Computed values

## BaBiCuSe3 (space group P21/m)
r2SCAN+rVV10 results
formation energy: -1.04 eV/atom

## Y2SSe2 (space group R-3m)
DFT (r2SCAN) results
remark: doubtful: it includes the strain energy of another functional's geometry
formation energy: -2.18 eV/atom

## tetragonal Zn2GeSe4 (space group No. 121)
DFT (r2SCAN) results
formation energy: -0.61 eV/atom

## monoclinic Ni3Bi2Se2 (space group No. 12)
DFT (r2SCAN) results
formation energy: -0.23 eV/atom

## columbite-type CdV2O6
DFT (r2SCAN) results
formation energy: -2.28 eV/atom

## hexagonal Zr4InSiC2 (space group No. 187)
SevenNet-l3i5 (machine-learned potential) results
formation energy: -0.78 eV/atom

## K2Ca3Si3O10 (space group P-1)
DFT (r2SCAN) results
formation energy: -3.07 eV/atom

## tetragonal NaAg2PS4 (space group No. 121)
DFT (r2SCAN) results
formation energy: -0.53 eV/atom

## tetragonal NaAgPo (space group No. 129)
r2SCAN+rVV10 results
formation energy: -0.49 eV/atom

## tetragonal KTlGaAlSe4 (space group No. 112)
hybrid DFT (HSE06) results
formation energy: -0.96 eV/atom

## monoclinic Ba3STeSe (space group No. 10), 1/1 SL
DFT (LDA) results
remark: doubtful: it includes the strain energy of another functional's geometry
formation energy: -1.99 eV/atom

## orthorhombic KAuS (space group No. 63)
r2SCAN+rVV10 results
formation energy: -0.84 eV/atom

## tetragonal NiAg4Au11 (space group No. 139)
DFT (r2SCAN) results
formation energy: -0.02 eV/atom

## orthorhombic Pu3Co (space group No. 63)
DFT (r2SCAN) results
formation energy: -0.03 eV/atom

## monoclinic Pd4AgTe (space group No. 11)
DFT (r2SCAN) results
formation energy: -0.20 eV/atom

## tetragonal Mg2CuAgSb2 (space group No. 120)
r2SCAN+rVV10 results
formation energy: -0.26 eV/atom